{"compound": "SrEu2Cl6", "space_group": "P-62m", "method": "r²SCAN", "total spin moment [μB per formula unit]": 14.00}
{"compound": "Rb3PaV2Te6", "space_group": "C2/m", "method": "r2SCAN+rVV10", "total spin moment [μB/formula unit]": 6.0}